DFT results

| compound | symmetry | theory | largest component of the Pockels tensor [pm/V] | maximum n³r [pm/V] | largest n³r divided by the dielectric constant along the field [pm/V] |
|---|---|---|---|---|---|
| Ti2Pt2AlSb | I-42d | r²SCAN | 1.61 | 125 | 5.25 |